Computed values

compound & space group & method & result \\
\hline
triclinic PbSnGe$_{2}$F$_{8}$ & P1 & r2SCAN+rVV10 & conventional cell volume (Z = 1) 187.2 Å³ \\
monoclinic Os$_{2}$Yb$_{3}$O$_{10}$ & C2/m & r²SCAN & conventional cell volume 349.2 Å³; number of atoms in the cell 30 \\
rhombohedral Fe$_{9}$Nb$_{2}$Tb & R$\bar{3}$m & r²SCAN & conventional cell volume (hexagonal axes) 504.4 Å³; number of formula units Z 3 \\
CsCl-type CuY & - & LDA & conventional cell volume 38.60 Å³; number of atoms in the cell 2 \\
CsLu2CuS4 & Cmcm & r²SCAN & conventional cell volume 744.3 Å³; number of atoms in the cell 32; volume per atom 23.26 Å³ \\
tetragonal Fe$_{3}$Ta$_{2}$Hf & P4/mmm & PBEsol & conventional cell volume (6 atoms) 85.27 Å³ \\
hexagonal CuLa & P6$_{3}$/mmc & rSCAN & conventional cell volume (Z = 2) 100.9 Å³ \\
tetragonal Al$_{5}$NiCu$_{4}$ & P4/mmm & HSE06 & conventional cell volume 128.9 Å³; number of formula units Z 1; volume per atom 12.89 Å³ \\